Calculated properties

## orthorhombic intermetallic Mg₃Zn₉Ga₂ (Immm)
r²SCAN results
width of the photon-energy range with hyperbolic dispersion: 0.00 eV
average interband contribution to Im(ε) in the 800–2500 nm range: 77

## orthorhombic barium gallium antimonide Ba₄GaSb (Pnma)
HSE results
calculated band-gap energy (incl. SOC): 0.00 eV

## tetragonal intermetallic V₂RhAu (P4/mmm)
r²SCAN results
Rh–Au nearest-neighbor distance: 2.72 Å
nearest-neighbour V–V distance: 2.72 Å

## orthorhombic intermetallic Ca₂MgIn₃ (Fmmm)
r²SCAN results
calculated band gap: 0.00 eV